{"compound": "CuGaF4", "space_group": "R-3m", "method": "vdW-DF-cx", "unit cell volume (hexagonal axes) [Å³]": 200.8, "number of atoms in the cell": 18, "volume per atom [Å³]": 11.15}